Computed values

trigonal Ba2CuAgSb2 in P-3m1, No. 164, 2:2 superlattice / PET-OMat-S (machine-learned potential) / formation energy: -0.71 eV per atom
monoclinic MnRuP4 in P2/m, No. 10 / r2SCAN / formation energy: -0.52 eV per atom
trigonal Y2ZnGa3 in P3m1, No. 156 / r2SCAN / formation energy: -0.70 eV per atom
orthorhombic HfW2N in Cmmm, No. 65 / r²SCAN-L / formation energy: -0.34 eV per atom
monoclinic Ag2Al2Te3Se in C2, No. 5 / r²SCAN+rVV10 / formation energy: -0.47 eV per atom
trigonal Zn3BN3 in P31c, No. 159 / r2SCAN / formation energy: -0.34 eV per atom
tetragonal FePt7Si2 in I4/mmm, No. 139 / MACE-MPA-0 (machine-learned potential) / formation energy: -0.51 eV per atom
rhombohedral GaAl4P2As3 in R3m, No. 160 / LDA (remark: doubtful: it includes the strain energy of another functional's geometry) / formation energy: -0.48 eV per atom
orthorhombic CsGdHgSe3 in Cmcm, No. 63 / vdW-DF-cx / formation energy: -1.28 eV per atom
monoclinic V3Rh4Ge in P21, No. 4 / r2SCAN / formation energy: -0.47 eV per atom
tetragonal Ca2In in I4/mmm, No. 139 / PET-MAD-S 1.6 (machine-learned potential) / formation energy: -0.39 eV per atom
rhombohedral Li2CdZnP2 in R3m, No. 160 / r2SCAN / formation energy: -0.60 eV per atom
monoclinic ScGe2SbSe5 in Cm, No. 8 / r2SCAN / formation energy: -0.66 eV per atom
monoclinic C6ClI2N3O6 in C2, No. 5 / LDA (remark: doubtful: it includes the strain energy of another functional's geometry) / formation energy: -0.18 eV per atom
monoclinic Mg2MnAu8 in C2/m, No. 12 / r2SCAN / formation energy: -0.35 eV per atom
tetragonal HfZr2Al in P4/mmm, No. 123 / vdW-DF-cx (remark: doubtful: it includes the strain energy of another functional's geometry) / formation energy: -0.29 eV per atom
TiIn3 in I4/mmm / r2SCAN / formation energy: -0.13 eV per atom
TlCu2BiCl6 in R-3 / rSCAN (remark: doubtful: it includes the strain energy of another functional's geometry) / formation energy: -0.91 eV per atom
orthorhombic CaRhIn2 in Cmcm, No. 63 / r2SCAN / formation energy: -0.63 eV per atom
monoclinic Ag2ZnGeS4 in Pc, No. 7 / PET-OMat-S (machine-learned potential) / formation energy: -0.40 eV per atom; vs experiment: Ag2ZnGeS4 (phase not stated): formation enthalpy -448.9 kJ/mol (298.15 K, from equilibrium with GeS, Ge and ZnS, extrapolated from about 500 K, EMF of galvanic cells)
orthorhombic In2VO4(AsO4) in Pmma, No. 51 / r2SCAN / formation energy: -1.93 eV per atom
tetragonal Zn2Cd2SSe3 in P-421m, No. 113 / HSE06 / formation energy: -0.80 eV per atom
alpha-Ge3N4 / r2SCAN / formation energy: -0.16 eV per atom; vs experiment: Ge3N4 (phase not stated): formation enthalpy -15.1 kcal/mol (298 K)
trigonal FePt2O6 in P-31m, No. 162 / r2SCAN / formation energy: -0.79 eV per atom
tetragonal La4AgAu in P4/mcc, No. 124 / r2SCAN / formation energy: -0.38 eV per atom
Sn3S2I2 in C2/m / optB88-vdW / formation energy: -0.68 eV per atom
hexagonal TiAuGa in P-6m2, No. 187 / AM05 / formation energy: -0.47 eV per atom
orthorhombic YNiCu2Zn in Imm2, No. 44 / r2SCAN / formation energy: -0.23 eV per atom
orthorhombic ErAlGe in Cmcm, No. 63 / r2SCAN / formation energy: -0.72 eV per atom
monoclinic HfTiGe2O8 in Cm, No. 8 / SevenNet-0+D3(BJ) (machine-learned potential) / formation energy: -2.49 eV per atom
orthorhombic CaNi5Al7 in Imm2, No. 44 / r2SCAN / formation energy: -0.53 eV per atom
monoclinic K2PbIn2O6 in C2/m, No. 12 / r2SCAN / formation energy: -1.62 eV per atom